r²SCAN gives CuIrTa$_2$ in I4/mmm a minimum optical phonon frequency ω$_{min}$ at the Γ point (imaginary modes negative) of 105.9 cm^-1.